Simulation summary

- amorphous Fe56B35P9: r2SCAN meta-GGA (remark: a learned potential made the glass; this method failed its lab check) κL(300 K) 0.71 W/m-K
- amorphous Fe74Si10B16: r2SCAN meta-GGA (remark: a learned potential made the glass; this method failed its lab check) κL(300 K) 0.94 W/m-K